First-principles data

| Compound | Functional | Field gradient Vzz (Ge) [×10²¹ V/m²] | Field gradient's asymmetry (Ge) | Quadrupole coupling size (Ge) [MHz] | Highest NQR line (Ge) [MHz] | Field gradient Vzz (Si) [×10²¹ V/m²] | Field gradient's asymmetry (Si) |
|---|---|---|---|---|---|---|---|
| 2H-GeSi | r2SCAN | 1.02 | 0.00 | 4.82 | 0.803 | 0.37 | 0.00 |